Calculated properties

Calculations on CdIn3GeN5 [P21] with DFT-HSE06 yield a complexity factor of the electrons in HSE06 of 0.9, an electron mass in HSE06, in the lightest direction of 0.12 mₑ, an electron mass in HSE06, in the heaviest direction of 0.12 mₑ, a least vertical distance from the electrons' band to the next, near its edge, in HSE06 of 1.67 eV, an assured complexity factor of the electrons in HSE06 of 0.9 and an assured density-of-states mass of the electrons in HSE06 of 0.11 mₑ.
With DFT-HSE06, we obtain for hexagonal GaO3Y [P6_3cm, No. 185] a complexity factor of the electrons in HSE06 of 1, an electron mass in HSE06, in the lightest direction of 0.39 mₑ, an electron mass in HSE06, in the heaviest direction of 0.45 mₑ, a least vertical distance from the electrons' band to the next, near its edge, in HSE06 of 1 eV, an assured complexity factor of the electrons in HSE06 of 1 and an assured density-of-states mass of the electrons in HSE06 of 0.40 mₑ.
Calculations on CuO3Ta [R-3c, No. 167] with DFT-HSE06 yield a complexity factor of the electrons in HSE06 of 5.5, an electron mass in HSE06, in the lightest direction of 0.46 mₑ, an electron mass in HSE06, in the heaviest direction of 0.76 mₑ, a least vertical distance from the electrons' band to the next, near its edge, in HSE06 of 0.03 eV, an assured complexity factor of the electrons in HSE06 of 5.5 and an assured density-of-states mass of the electrons in HSE06 of 1.95 mₑ.